We ran HSE06 hybrid DFT on GeO₆Ti₂ (space group C2) and found that its conventional cell volume is 198.0 Å³ and its number of formula units Z is 2. When HfN₂Ti (space group P4/mmm) is calculated with PET-OMAD-S (machine-learned potential), the conventional cell volume (4 atoms) is 41.78 Å³. We ran rev-vdW-DF2 on AlBN₂ (space group Amm2) and found that its conventional cell volume is 85.17 Å³ and its number of formula units Z is 2. When Pt5ZnGa2 (space group Cmmm) is calculated with r2SCAN meta-GGA, the conventional cell volume is 235.0 Å³ and the number of atoms in the cell is 16. When Cu₂GeHfSiZr (space group I4mm) is calculated with r2SCAN meta-GGA, the conventional cell volume is 188.8 Å³ and the number of formula units Z is 2. When CrIrTi₂ (space group Fm3̄m) is calculated with LAK (remark: doubtful), the conventional cell volume (16 atoms) is 240.3 Å³. We ran r2SCAN meta-GGA on CoCrCl6 (space group R-3) and found that its conventional cell volume (hexagonal axes, 24 atoms) is 485.4 Å³ and its volume per atom is 20.23 Å³. We ran rev-vdW-DF2 on GeBr4 (space group P-43m) and found that its conventional cell volume (5 atoms) is 178.2 Å³. We ran r2SCAN meta-GGA on Al₅As₃InP₃ (space group P3m1) and found that its conventional cell volume is 269.7 Å³ and its number of formula units Z is 1. When MoP2 (space group Cmc21) is calculated with r2SCAN meta-GGA, the conventional cell volume (Z = 4) is 177.1 Å³. We ran MACE-MPA-0 (machine-learned potential) on C₂GaNiTi₄ (space group P6̄m2) and found that its conventional cell volume (Z = 1) is 104.3 Å³ and its volume per atom is 13.04 Å³. We ran r2SCAN+rVV10 on BiIn₃S₆ (space group Pnma) and found that its conventional cell volume is 908.8 Å³, its number of formula units Z is 4 and its volume per atom is 22.72 Å³. We ran r2SCAN+rVV10 on Ta2MoS6 (space group Cm) and found that its conventional cell volume is 341.8 Å³ and its number of atoms in the cell is 18. We ran DFT (PBE) on AlVO₄ (aluminum vanadate) (space group P6₄22) and found that its conventional cell volume is 314.1 Å³, its number of formula units Z is 3 and its volume per atom is 17.45 Å³. We ran r2SCAN meta-GGA on Ge₃Nb₂Zr₂ (space group C2/m) and found that its conventional cell volume (14 atoms) is 258.7 Å³. We ran rMS-RPBEl on MoScV₄ (space group F4̄3m) and found that its conventional cell volume is 366.1 Å³, its number of formula units Z is 4 and its volume per atom is 15.25 Å³. We ran HSE06 hybrid DFT on AlLa₃Zn₂ (space group P4/mmm) and found that its conventional cell volume is 163.4 Å³ and its number of atoms in the cell is 6. We ran rMS-RPBEl on Br₄Rb₂S (space group I4/mmm) and found that its conventional cell volume (Z = 2) is 628.9 Å³. When VMo2CrN4 (space group P3m1) is calculated with r2SCAN+rVV10, the conventional cell volume (Z = 1) is 72.81 Å³ and the volume per atom is 9.102 Å³. When CeNaSe₂ (space group R3̄m) is calculated with HSE06 hybrid DFT, the conventional cell volume (hexagonal axes, Z = 3) is 335.6 Å³ and the volume per atom is 27.97 Å³. We ran DFT (PBEsol) on B₂InNSb₂ (space group Cm) and found that its conventional cell volume (Z = 2) is 215.4 Å³ and its volume per atom is 17.95 Å³. We ran HISS on cassiterite (tin dioxide) and found that its conventional cell volume (Z = 2) is 70.58 Å³. When YInZn2Si2N6 (space group P1) is calculated with PET-OMat-S (machine-learned potential), the conventional cell volume is 149.0 Å³ and the number of atoms in the cell is 12. When ZnO₂ (zinc peroxide) (space group Pa3̄) is calculated with DFT-LDA, the conventional cell volume is 110.9 Å³ and the number of atoms in the cell is 12.